Task: estimate the PBEsol result for ordered Ga$_{0.5}$Al$_{0.5}$P in P3m1.
Answer: volume of the conventional unit cell (4 atoms) 81.19 Å³ and volume per atom 20.30 Å³

Task: estimate the r²SCAN result for Pb2Cd2S3Te in Cm.
Answer: unit cell volume 411.0 Å³, number of atoms in the cell 16 and volume per atom 25.69 Å³